intermetallic Th₂AuGa₃ (space group P6̄m2) was studied in r2SCAN, where its net moment per formula unit equals 0.00 μB. Within r2SCAN, ZnAl2Ge (space group P4/mmm) is found to have a net moment per formula unit of 0.00 μB. Within r2SCAN, GeSnTe₂ (space group R3m) is found to have a net moment per formula unit of 0.00 μB. Within PBEsol, americium trichloride (space group P6₃/m) is found to have a net moment per formula unit of 6.0 μB.